Calculated properties

At the r2SCAN meta-GGA level, InGaSiF₆ (space group P3m1) shows a S_vib(50 K) of 68.4 J/(mol K), a S_vib(100 K) of 131.4 J/(mol K), a S_vib(200 K) of 221.4 J/(mol K), a S_vib(298 K) of 288.9 J/(mol K), a S_vib(600 K) of 428.4 J/(mol K) and a S_vib(1000 K) of 538.2 J/(mol K).
According to r2SCAN meta-GGA, NaGeSbO₅ (space group C2/c) has a S_vib(50 K) of 9.6 J/(mol K), a S_vib(100 K) of 36.8 J/(mol K), a S_vib(200 K) of 99.2 J/(mol K), a S_vib(298 K) of 152.0 J/(mol K), a S_vib(600 K) of 268.0 J/(mol K) and a S_vib(1000 K) of 364.0 J/(mol K).
At the r2SCAN meta-GGA level, orthorhombic BaGe₂ shows a S_vib(50 K) of 24.3 J/(mol K), a S_vib(100 K) of 57.9 J/(mol K), a S_vib(200 K) of 102.6 J/(mol K), a S_vib(298 K) of 130.8 J/(mol K), a S_vib(600 K) of 182.1 J/(mol K) and a S_vib(1000 K) of 220.2 J/(mol K).
According to r2SCAN meta-GGA, K₂S₂O₅ (space group P2₁/m) has a S_vib(50 K) of 33.3 J/(mol K), a S_vib(100 K) of 90.9 J/(mol K), a S_vib(200 K) of 177.3 J/(mol K), a S_vib(298 K) of 239.4 J/(mol K), a S_vib(600 K) of 369.0 J/(mol K) and a S_vib(1000 K) of 475.2 J/(mol K).